DFT results

IrPt4Se4 (P21/c, no. 14), (10-2) surface plane | r2SCAN | surface formation energy: 0.6 J/m^2
Sc2TeSe (P-6m2, no. 187), (11-20) surface plane, 3.9 Å film | WC (remark: doubtful: it includes the strain energy of another functional's geometry) | surface formation energy: 0.6 J/m^2
Ni5Ir4 (I4/mmm, no. 139), (110) surface plane, 16.5 Å film | HSE03 (remark: doubtful: it includes the strain energy of another functional's geometry) | surface formation energy: 2.6 J/m^2
SnAlPd4Mn2 (R-3m, no. 166), (01-12) surface plane | r2SCAN | surface formation energy: 1.4 J/m^2
Co2FeGa (Fm-3m), (111) surface | r2SCAN | surface formation energy: 2.6 J/m^2
AlLa3Te6 (Cmc21, no. 36), (111) surface plane | r2SCAN | surface formation energy: 0.5 J/m^2
Pt5Si3 (Pbam, no. 55), (100) surface plane | r2SCAN | surface formation energy: 1.3 J/m^2
Ti4Sn5O18 (P321), (11-21) surface | r2SCAN | surface formation energy: 1.2 J/m^2
CoRhF6 (R-3), (11-20) surface, 12.4 Å film | r2SCAN+rVV10 (remark: doubtful: the reference from which the result counts may be unsound) | surface formation energy: 1.0 J/m^2
HgSc3S (Pnma, no. 62), (102) surface plane | r2SCAN+rVV10 | surface formation energy: 1.4 J/m^2
BiIn (P4/nmm, no. 129), (101) surface plane, 3.5 Å film | HSE12+SOC (remark: doubtful: it includes the strain energy of another functional's geometry) | surface formation energy: 0.3 J/m^2
MgGa2S4 (C2/c), (010) surface, ending in MgS2 over Ga2S2 | r2SCAN | surface formation energy: 0.5 J/m^2
stannite ZnCu2GeS4, (110) surface plane | r2SCAN (remark: may be polar) | surface formation energy: 0.6 J/m^2
Zn3Cd3S4Se2 (C2, no. 5), (100) surface plane, 12.1 Å film | Stillinger-Weber (force field) | surface formation energy: 0.9 J/m^2
In2Tl4TeSe4 (Cmc21, no. 36), (010) surface plane | r2SCAN+rVV10 | surface formation energy: 0.4 J/m^2
Ruddlesden–Popper Ru3Sr4O10 (Cmce, no. 64), (100) surface plane | r2SCAN | surface formation energy: 0.7 J/m^2
tetragonal TiCaO3, (310) surface plane | r2SCAN | surface formation energy: 1.3 J/m^2
BeZn3Se4 (P-43m, no. 215), (331) surface plane | r2SCAN+rVV10 | surface formation energy: 0.8 J/m^2
Ti3MgO6 (R-3, no. 148), (11-20) surface plane, 7.7 Å film | r2SCAN+rVV10 | surface formation energy: 1.6 J/m^2
Cs5InC3N6 (P1, no. 1), (10-2) surface plane | r2SCAN (remark: may be polar) | surface formation energy: 0.2 J/m^2
Ni3Hf3Sb4 (I-43d, no. 220), (321) surface plane, no spin | r2SCAN (remark: perhaps lowered by a distortion) | surface formation energy: 1.4 J/m^2
GaScO3 (P63/mmc, no. 194), (10-10) surface plane, 8.6 Å film | r2SCAN+rVV10 (remark: doubtful: it includes the strain energy of another functional's geometry) | surface formation energy: 1.1 J/m^2
Ru3Ti2Sc (P4/mmm, no. 123), (103) surface plane | r2SCAN | surface formation energy: 2.6 J/m^2
Li2Sr2Ni15 (R-3m), (11-23) surface | r2SCAN | surface formation energy: 1.5 J/m^2
IrMo3 (Pm-3n, no. 223), (111) surface plane | r2SCAN | surface formation energy: 3.0 J/m^2
MoPt2-type Pt2V, (013) surface plane | r2SCAN | surface formation energy: 2.1 J/m^2
Cd5SSe2Te2 (Cm, no. 8), (010) surface plane, 6.6 Å film | mBEEF (remark: doubtful: it includes the strain energy of another functional's geometry) | surface formation energy: 0.3 J/m^2
B19 MoIr (Pmma), (011) surface | LDA | surface formation energy: 3.3 J/m^2
Hg2MgSe3 (Imm2, no. 44), (010) surface plane | r2SCAN | surface formation energy: 0.2 J/m^2
SnIn22ZnO32 (R3m, no. 160), (0001) surface plane | r2SCAN+rVV10 | surface formation energy: 0.7 J/m^2
CuZrSiAs (P4/nmm, no. 129), (102) surface plane | r2SCAN | surface formation energy: 1.4 J/m^2
Al3Zr5N (P63/mcm, no. 193), (10-11) surface plane | r2SCAN | surface formation energy: 1.9 J/m^2